Calculated properties

CaLaFeTiO6 (Pc, monoclinic) was studied in r2SCAN+U, where its La quadrupolar coupling constant C_Q (absolute value) equals 53.0 MHz, its highest zero-field quadrupole resonance frequency of the La nuclei equals 11.0 MHz, its principal EFG component V_zz at the Fe site equals 0.45 ×10²¹ V/m², its (V_xx − V_yy)/V_zz at the Fe site equals 0.90, its principal EFG component V_zz at the Ti site equals 0.49 ×10²¹ V/m² and its (V_xx − V_yy)/V_zz at the Ti site equals 0.85. the amorphous HfMgO3–GaN interface was studied in DFT (r2SCAN) (remark: a learned potential made the glass), where its insulator density equals 6.857 g cm⁻³ and its electronic dielectric constant of the gate insulator equals 3.622. Within DFT (r2SCAN), Ba2Zn2Si3 (Cmcm, orthorhombic) is found to have a lightness in the CIE L*a*b* color space of 78, a colour parameter a* of -5, a b* coordinate in CIELAB colour space of 0.00 and a C* value in CIELAB color space of 5. Within DFT (r2SCAN), Hf3RhGe3 (C2/m, monoclinic) is found to have a ρλ along the worst axis of 33.8 ×10⁻¹⁶ Ω m².